compound & space group & functional & result \\
\hline
WSi3 & I4/mmm & r²SCAN & net magnetic moment per f.u. 0.00 μ_B \\
lithium manganese niobium oxide (Li$_{2}$MnNb$_{2}$O$_{7}$) & I4/mmm, #139 & PBE+U & magnetic moment per formula unit 0.00 μB \\